C₆H₁₀CoO₆ (space group C2/c) by r2SCAN+U+rVV10 -> VB1–VB2 splitting in the spin channel of the VBM 0.03 eV
Sr₂ZnRhO₆ (space group I4/m) by r2SCAN -> VB1–VB2 splitting in the spin channel of the VBM 0.15 eV
KSr₂RuO₅ (space group Immm) by r2SCAN -> VB1–VB2 splitting in the spin channel of the VBM 0.00 eV
Sr2NiMoO6 (space group I4/m) by r2SCAN+U -> VB1–VB2 splitting in the spin channel of the VBM 0.15 eV
Sm₃RuO₇ (space group Amm2) by r2SCAN -> VB1–VB2 splitting in the spin channel of the VBM 0.00 eV
M'-GdTaO₄ by r2SCAN -> VB1–VB2 splitting in the spin channel of the VBM 0.07 eV
Cs₂LaPuO₆ (space group Fm3̄m) by r2SCAN -> VB1–VB2 splitting in the spin channel of the VBM 0.00 eV
Cm2SeF4 (space group R-3m) by r2SCAN -> VB1–VB2 splitting in the spin channel of the VBM 0.00 eV
NiThF₆ (space group Fm3̄m) by r2SCAN+U -> VB1–VB2 splitting in the spin channel of the VBM 0.00 eV
Bi₂NiScO₆ (space group Pc) by r2SCAN+U -> VB1–VB2 splitting in the spin channel of the VBM 0.08 eV
K₃AgMnCl₆ (space group R3̄c) by r2SCAN+U+rVV10 -> VB1–VB2 splitting in the spin channel of the VBM 0.00 eV
KLiReF₆ (space group P3̄1c) by r2SCAN -> VB1–VB2 splitting in the spin channel of the VBM 0.00 eV